Simulation summary

With r²SCAN+rVV10 shifted to the HSE06 gap, we obtain for C13H12CrO5 (P-1) a refractive index at long wavelengths of 1.83, an electronic permittivity of 3.36, a refractive index at 589 nm of 1.89, a birefringence at long wavelengths of 0.092, a birefringence at 589 nm of 0.132 and a Abbe number of 19.
With DFT-r2SCAN, we obtain for Ba2VS3F2 (Pnma) (at 600 K) a frequency below which heat is carried in 100 nm grains (50%) of 43 cm-1 and a frequency below which heat is carried in 100 nm grains (90%) of 167 cm-1.
With r²SCAN+rVV10, we obtain for the (001) surface of Ba2GeP2 (P21/c) (ending in Ge over Ba) a surface energy of 0.67 J/m2.
With DFT-r2SCAN, we obtain for Cd4CuO5 (R3m) (pressurized to 8 GPa) a magnetic moment of 0.10 μB/atom.